First-principles data

| Crystal | Space group | Theory | Result |
|---|---|---|---|
| SrPbBr4 | C2/m | r²SCAN+rVV10+SOC | volume of the conventional unit cell 429.2 Å³; number of formula units Z 2 |
| iron monoaluminide | P4/mmm | r2SCAN | unit cell volume 25.18 Å³; number of atoms in the cell 2 |